When trigonal GaBiSe [#156] is calculated with r²SCAN+rVV10, the distance to the convex hull is 76 meV atom⁻¹, the crystal binding energy relative to isolated atoms is 3.14 eV atom⁻¹, the density of states at the Fermi energy is 0.16 per eV per atom, the bare linear specific-heat coefficient γb is 1.14 mJ/(mol K²), the calculated density is 7.09 g cm⁻³ and the formation energy E_f calculated with spin–orbit coupling (SOC) is -0.369 eV atom⁻¹. We ran r²SCAN+rVV10 on monoclinic HfCe2K3Se6 [#12] and found that its distance to the convex hull is 43 meV atom⁻¹, its crystal binding energy relative to isolated atoms is 4.68 eV atom⁻¹, its density of states at the Fermi energy is 0.49 per eV per atom, its bare linear specific-heat coefficient γb is 13.8 mJ/(mol K²), its calculated density is 5.02 g cm⁻³ and its formation energy E_f calculated with spin–orbit coupling (SOC) is -1.813 eV atom⁻¹. When tetragonal InCu3Te4 [#115] is calculated with r²SCAN+rVV10, the distance to the convex hull is 36 meV atom⁻¹, the crystal binding energy relative to isolated atoms is 3.30 eV atom⁻¹, the density of states at the Fermi energy is 0.44 per eV per atom, the bare linear specific-heat coefficient γb is 8.32 mJ/(mol K²), the calculated density is 6.26 g cm⁻³ and the formation energy E_f calculated with spin–orbit coupling (SOC) is -0.162 eV atom⁻¹. We ran r²SCAN on Ba2AgAu3Ge4 [P-4m2] and found that its distance to the convex hull is 21 meV atom⁻¹, its crystal binding energy relative to isolated atoms is 3.76 eV atom⁻¹, its density of states at the Fermi energy is 0.40 per eV per atom, its bare linear specific-heat coefficient γb is 9.5 mJ/(mol K²), its calculated density is 9.21 g cm⁻³ and its formation energy E_f calculated with spin–orbit coupling (SOC) is -0.497 eV atom⁻¹. When cubic InSc2S4 [#227] is calculated with r²SCAN, the distance to the convex hull is 59 meV atom⁻¹, the crystal binding energy relative to isolated atoms is 4.89 eV atom⁻¹, the density of states at the Fermi energy is 0.43 per eV per atom, the bare linear specific-heat coefficient γb is 7.00 mJ/(mol K²) and the calculated density is 3.49 g cm⁻³. When BaRhIn3 [Pnma] is calculated with r²SCAN, the distance to the convex hull is 57 meV atom⁻¹, the crystal binding energy relative to isolated atoms is 3.48 eV atom⁻¹, the density of states at the Fermi energy is 0.54 per eV per atom, the bare linear specific-heat coefficient γb is 6.35 mJ/(mol K²) and the calculated density is 7.51 g cm⁻³. We ran r²SCAN on tetragonal W4Ta [#87] and found that its distance to the convex hull is 3 meV atom⁻¹, its crystal binding energy relative to isolated atoms is 8.05 eV atom⁻¹, its density of states at the Fermi energy is 0.35 per eV per atom, its bare linear specific-heat coefficient γb is 4.10 mJ/(mol K²), its calculated density is 18.74 g cm⁻³ and its formation energy E_f calculated with spin–orbit coupling (SOC) is -0.080 eV atom⁻¹. Measurements on Ta0.20W0.80 (alloy, A2 (bcc), Im-3m) find a Sommerfeld coefficient of 0.88 mJ/(mol K²) (low-temperature calorimetry). We ran r²SCAN on orthorhombic Cu5Mg [#65] and found that its distance to the convex hull is 48 meV atom⁻¹, its crystal binding energy relative to isolated atoms is 3.55 eV atom⁻¹, its density of states at the Fermi energy is 0.29 per eV per atom, its bare linear specific-heat coefficient γb is 4.14 mJ/(mol K²) and its calculated density is 7.63 g cm⁻³. We ran r²SCAN on trigonal Mn2EuP2 [#164] and found that its distance to the convex hull is 0.0 meV atom⁻¹, its crystal binding energy relative to isolated atoms is 4.10 eV atom⁻¹, its density of states at the Fermi energy is 0.43 per eV per atom, its bare linear specific-heat coefficient γb is 5.05 mJ/(mol K²) and its calculated density is 5.40 g cm⁻³. When orthorhombic Ta5Si [#65] is calculated with r²SCAN, the distance to the convex hull is 163 meV atom⁻¹, the crystal binding energy relative to isolated atoms is 7.57 eV atom⁻¹, the density of states at the Fermi energy is 0.55 per eV per atom, the bare linear specific-heat coefficient γb is 7.74 mJ/(mol K²), the calculated density is 15 g cm⁻³ and the formation energy E_f calculated with spin–orbit coupling (SOC) is -0.168 eV atom⁻¹. As measured, Ta5Si (hexagonal) has a density of 12.86 g/cm³ (theoretical density). As measured, Ta5Si (phase not stated) has a formation enthalpy of -135 kJ/mol, or -0.234 eV/atom (298 K). When monoclinic CH3NH3InI3 [#6] is calculated with r²SCAN+rVV10, the distance to the convex hull is 48 meV atom⁻¹, the crystal binding energy relative to isolated atoms is 3.20 eV atom⁻¹, the density of states at the Fermi energy is 0.09 per eV per atom, the bare linear specific-heat coefficient γb is 2.4 mJ/(mol K²), the calculated density is 3.87 g cm⁻³ and the formation energy E_f calculated with spin–orbit coupling (SOC) is -0.400 eV atom⁻¹. When rhombohedral ZnIr4Zr2Sc [#166] is calculated with r²SCAN, the distance to the convex hull is 49 meV atom⁻¹, the crystal binding energy relative to isolated atoms is 6.53 eV atom⁻¹, the density of states at the Fermi energy is 0.44 per eV per atom, the bare linear specific-heat coefficient γb is 8.32 mJ/(mol K²), the calculated density is 13.33 g cm⁻³ and the formation energy E_f calculated with spin–orbit coupling (SOC) is -0.839 eV atom⁻¹. We ran r²SCAN on La3CuGa [P21/m] and found that its distance to the convex hull is 71 meV atom⁻¹, its crystal binding energy relative to isolated atoms is 4.00 eV atom⁻¹, its density of states at the Fermi energy is 0.80 per eV per atom, its bare linear specific-heat coefficient γb is 9.45 mJ/(mol K²) and its calculated density is 6.48 g cm⁻³. We ran r²SCAN on LaPdAu4 [F-43m] and found that its distance to the convex hull is 82 meV atom⁻¹, its crystal binding energy relative to isolated atoms is 4.16 eV atom⁻¹, its density of states at the Fermi energy is 0.59 per eV per atom, its bare linear specific-heat coefficient γb is 8.34 mJ/(mol K²), its calculated density is 14.32 g cm⁻³ and its formation energy E_f calculated with spin–orbit coupling (SOC) is -0.562 eV atom⁻¹. When Nb5GaSi2 [I4/mcm] is calculated with r²SCAN, the distance to the convex hull is 70 meV atom⁻¹, the crystal binding energy relative to isolated atoms is 6.13 eV atom⁻¹, the density of states at the Fermi energy is 0.64 per eV per atom, the bare linear specific-heat coefficient γb is 12.08 mJ/(mol K²) and the calculated density is 7.53 g cm⁻³. We ran r²SCAN on orthorhombic Al11Ba3 [#71] and found that its distance to the convex hull is 127 meV atom⁻¹, its crystal binding energy relative to isolated atoms is 3.41 eV atom⁻¹, its density of states at the Fermi energy is 0.43 per eV per atom, its bare linear specific-heat coefficient γb is 14.3 mJ/(mol K²) and its calculated density is 3.56 g cm⁻³.